First-principles data

Crystal & Symmetry & Functional & Result \\
\hline
GePt$_6$SiSr$_2$ & C2/m & r2SCAN & interband ε$_2$ at 3 eV 14; interband ε$_2$ at 5 eV 4.6 \\
CaNi4Ga8 & I4/mmm & r2SCAN & Re ε$_r$ at 633 nm wavelength -1.3; imaginary part of the relative permittivity at 633 nm 17 \\